According to HSEsol, the Al2MgZn2(100) surface (space group I4/mmm) (9.7 Å thick film) (remark: doubtful: it includes the strain energy of another functional's geometry) has a surface energy of 1.1 J/m2.